LAK predicts that zinc telluride has a conventional cell volume (8 atoms) of 240.2 Å³.
DFT (r2SCAN) predicts that Au3Ga [Pmmn, no. 59] has a conventional cell volume (Z = 2) of 138.6 Å³.